Q: What does HSE06 hybrid DFT give for Ca2AlO3Br (P4/nmm, tetragonal)?
A: The total magnetic moment per formula unit is 0.00 μB.